Computed values

| crystal | space group | case | method | remark | result |
|---|---|---|---|---|---|
| AcSBr | P4/nmm | -2.4% uniaxial strain along [001] | DFT-HSE06 | - | volume 31.4 Å³ per atom |
| Ca2In2Ga | C2/m | - | DFT-r2SCAN | - | states at the Fermi level 0.28 per eV per atom |
| C22H30N12O8Zn | P-1 | - | r2SCAN+rVV10 | - | mean electron effective mass 11.00 electron masses |
| Sb4Se4BrCl3 | P3m1 | -3.6% uniaxial strain along [1-100], other dimensions held | r2SCAN0 | - | computed band gap 2.19 eV |
| Sc6N3SO2 | C2/m | - | DFT-r2SCAN | - | density 4.237 g/cm³; mean distance to the nearest neighbour 2.213 Å; lattice constant a 5.621 Å; lattice constant b 9.736 Å; lattice constant c 5.698 Å; β of the conventional cell 109.2 ° |
| La8Pd5Pt | I-4 | - | DFT-r2SCAN | - | electrons per atom (filled shells, La 5d) 2.1; band centre from the Fermi level (filled shells, La 5d) -2.08 eV; electrons per atom (filled shells, La 4f) 0.2; band centre from the Fermi level (filled shells, La 4f) -2.18 eV; electrons per atom (filled shells, Pd 4d) 9.2; band centre from the Fermi level (filled shells, Pd 4d) -3.59 eV |
| Ta2Pt9Al | P4/mmm | - | DFT-r2SCAN | metallic, and in good metals electrons carry most of the heat | bulk over shear modulus 2.68; longitudinal sound speed 4.54 km/s; transverse sound speed 2.27 km/s; mean sound speed 2.54 km/s; Debye temperature 304 K; minimum lattice thermal conductivity 0.82 W/(m K) |
| Au4In2AlSn3 | P3m1 | - | DFT-r2SCAN | - | width of hyperbolic range 0.00 eV; mean interband ε2 from 800 to 2500 nm 54 |